DFT results

crystal	space group	method	remark	magnetic moment [μB per atom]
V-Zn compound V7Zn	R-3m	r2SCAN	the magnetic order is undecided	0.06